Computed values

orthorhombic SmCrO₃ (121); r2SCAN+U; adsorption energy of NH3 on a metal or metalloid ion -1.44 eV